Simulation summary

According to r2SCAN meta-GGA, VAgAl (#129) has a cohesive energy of 3.88 eV atom⁻¹, an electronic DOS g(EF) of 0.41 per eV per atom, an unrenormalised electronic heat capacity coefficient of 2.91 mJ/(mol K²) and a crystal density of 6.79 g/cm^3.
According to r2SCAN meta-GGA, Y5Co2Zn (#140) has a cohesive energy of 4.05 eV atom⁻¹, an electronic DOS g(EF) of 0.77 per eV per atom, an unrenormalised electronic heat capacity coefficient of 14.48 mJ/(mol K²) and a crystal density of 5.42 g/cm^3.
According to r2SCAN+rVV10, Tl2U3Te6 (#12) has a cohesive energy of 4.30 eV atom⁻¹, an electronic DOS g(EF) of 0.46 per eV per atom, an unrenormalised electronic heat capacity coefficient of 12.0 mJ/(mol K²), a crystal density of 7.60 g/cm^3 and a DFT+SOC formation energy of -0.832 eV atom⁻¹.
According to r2SCAN meta-GGA, MgIrGa (I212121) has a cohesive energy of 4.40 eV atom⁻¹, an electronic DOS g(EF) of 0.25 per eV per atom, an unrenormalised electronic heat capacity coefficient of 1.74 mJ/(mol K²), a crystal density of 9.94 g/cm^3 and a DFT+SOC formation energy of -0.490 eV atom⁻¹.
According to r2SCAN meta-GGA, V5Al4 (#139) has a cohesive energy of 4.40 eV atom⁻¹, an electronic DOS g(EF) of 0.49 per eV per atom, an unrenormalised electronic heat capacity coefficient of 10.35 mJ/(mol K²) and a crystal density of 4.71 g/cm^3.
According to r2SCAN meta-GGA, ZnIn6Sn (C2/m) has a cohesive energy of 2.31 eV atom⁻¹, an electronic DOS g(EF) of 0.43 per eV per atom, an unrenormalised electronic heat capacity coefficient of 8.16 mJ/(mol K²), a crystal density of 7.11 g/cm^3 and a DFT+SOC formation energy of 0.078 eV atom⁻¹.
According to r2SCAN+rVV10, Cs2Np2PuTe6 (#12) has a cohesive energy of 4.09 eV atom⁻¹, an electronic DOS g(EF) of 0.10 per eV per atom, an unrenormalised electronic heat capacity coefficient of 2.8 mJ/(mol K²), a crystal density of 6.15 g/cm^3 and a DFT+SOC formation energy of -1.320 eV atom⁻¹.
At the r2SCAN meta-GGA level, BaCeSn2S6 (#26) shows a cohesive energy of 4.42 eV atom⁻¹, an electronic DOS g(EF) of 0.12 per eV per atom, an unrenormalised electronic heat capacity coefficient of 2.9 mJ/(mol K²) and a crystal density of 4.78 g/cm^3. In experiments on BaCeSn2S6 (Pmc21), the density is 4.899 g/cm³ (orthorhombic, calculated from X-ray cell).
According to r2SCAN+rVV10, KNp2I6 (#162) has a cohesive energy of 3.52 eV atom⁻¹, an electronic DOS g(EF) of 0.63 per eV per atom, an unrenormalised electronic heat capacity coefficient of 13.41 mJ/(mol K²), a crystal density of 5.15 g/cm^3 and a DFT+SOC formation energy of -1.277 eV atom⁻¹.
According to r2SCAN meta-GGA, Hf2AuGa3 (#8) has a cohesive energy of 4.62 eV atom⁻¹, an electronic DOS g(EF) of 0.40 per eV per atom, an unrenormalised electronic heat capacity coefficient of 5.64 mJ/(mol K²), a crystal density of 12.09 g/cm^3 and a DFT+SOC formation energy of -0.528 eV atom⁻¹.
At the r2SCAN meta-GGA level, AgIn17Ga11 (Cm) shows a cohesive energy of 2.53 eV atom⁻¹, an electronic DOS g(EF) of 0.36 per eV per atom, an unrenormalised electronic heat capacity coefficient of 24.4 mJ/(mol K²) and a crystal density of 6.95 g/cm^3.
According to r2SCAN meta-GGA, YbNiIn2 (#63) has a cohesive energy of 3.34 eV atom⁻¹, an electronic DOS g(EF) of 0.86 per eV per atom, an unrenormalised electronic heat capacity coefficient of 8.16 mJ/(mol K²), a crystal density of 9.24 g/cm^3 and a DFT+SOC formation energy of -0.486 eV atom⁻¹.
At the r2SCAN meta-GGA level, Cr3AlC (#221) shows a cohesive energy of 4.36 eV atom⁻¹, an electronic DOS g(EF) of 0.39 per eV per atom, an unrenormalised electronic heat capacity coefficient of 4.60 mJ/(mol K²) and a crystal density of 5.28 g/cm^3.
At the r2SCAN meta-GGA level, In12GaSn3 (#123) shows a cohesive energy of 2.53 eV atom⁻¹, an electronic DOS g(EF) of 0.45 per eV per atom, an unrenormalised electronic heat capacity coefficient of 17.0 mJ/(mol K²), a crystal density of 7.17 g/cm^3 and a DFT+SOC formation energy of 0.060 eV atom⁻¹.
According to r2SCAN meta-GGA, ZrMnAl (#74) has a cohesive energy of 4.59 eV atom⁻¹, an electronic DOS g(EF) of 0.68 per eV per atom, an unrenormalised electronic heat capacity coefficient of 4.77 mJ/(mol K²) and a crystal density of 5.51 g/cm^3.
At the r2SCAN meta-GGA level, CaLa8Y2 (#12) shows a cohesive energy of 3.76 eV atom⁻¹, an electronic DOS g(EF) of 1.23 per eV per atom, an unrenormalised electronic heat capacity coefficient of 31.8 mJ/(mol K²) and a crystal density of 5.32 g/cm^3.
According to r2SCAN meta-GGA, VRhAl2 (P4/mmm) has a cohesive energy of 5.01 eV atom⁻¹, an electronic DOS g(EF) of 0.63 per eV per atom, an unrenormalised electronic heat capacity coefficient of 5.92 mJ/(mol K²) and a crystal density of 6.15 g/cm^3.
At the r2SCAN meta-GGA level, ZnIn8 (#139) shows a cohesive energy of 2.23 eV atom⁻¹, an electronic DOS g(EF) of 0.47 per eV per atom, an unrenormalised electronic heat capacity coefficient of 9.90 mJ/(mol K²) and a crystal density of 7.10 g/cm^3.
According to r2SCAN meta-GGA, TiNb3Mn8 (#8) has a cohesive energy of 4.19 eV atom⁻¹, an electronic DOS g(EF) of 0.68 per eV per atom, an unrenormalised electronic heat capacity coefficient of 19.2 mJ/(mol K²) and a crystal density of 7.29 g/cm^3.
According to r2SCAN meta-GGA, Ti3VAl2N2 (#156) has a cohesive energy of 5.62 eV atom⁻¹, an electronic DOS g(EF) of 0.43 per eV per atom, an unrenormalised electronic heat capacity coefficient of 8.16 mJ/(mol K²) and a crystal density of 4.51 g/cm^3.
According to r2SCAN meta-GGA, CaIn4Sn (Cmcm) has a cohesive energy of 2.73 eV atom⁻¹, an electronic DOS g(EF) of 0.46 per eV per atom, an unrenormalised electronic heat capacity coefficient of 6.54 mJ/(mol K²), a crystal density of 6.49 g/cm^3 and a DFT+SOC formation energy of -0.241 eV atom⁻¹.
At the r2SCAN meta-GGA level, ScHfAu2Ga2 (#187) shows a cohesive energy of 4.49 eV atom⁻¹, an electronic DOS g(EF) of 0.49 per eV per atom, an unrenormalised electronic heat capacity coefficient of 6.96 mJ/(mol K²), a crystal density of 11.55 g/cm^3 and a DFT+SOC formation energy of -0.705 eV atom⁻¹.
According to r2SCAN+rVV10, AuNpI6 (C2/m) has a cohesive energy of 2.85 eV atom⁻¹, an electronic DOS g(EF) of 0.24 per eV per atom, an unrenormalised electronic heat capacity coefficient of 4.56 mJ/(mol K²), a crystal density of 6.24 g/cm^3 and a DFT+SOC formation energy of -0.650 eV atom⁻¹.
According to r2SCAN meta-GGA, Nb3Mn8Rh (#156) has a cohesive energy of 4.28 eV atom⁻¹, an electronic DOS g(EF) of 0.74 per eV per atom, an unrenormalised electronic heat capacity coefficient of 20.9 mJ/(mol K²) and a crystal density of 7.90 g/cm^3.